| formula | symmetry | method | remark | site magnetic moment (max.) [Bohr magnetons] | saturation magnetisation μ_0M_s [T] | modulus of the electron spin polarization P(EF) [%] | min(E_non-FM) − EFM [meV per magnetic atom] |
|---|---|---|---|---|---|---|---|
| Cu3LuO4 | No. 223 | r2SCAN+U | the magnetic order is undecided | 0.43 | 0.27 | 100 | 0.0 |